Simulation summary

r²SCAN+D3(BJ)-ATM gives ordered ZnS0.8Te0.2 in I-4 a direction-averaged hole mass mh (harmonic mean) of 0.382 m_e.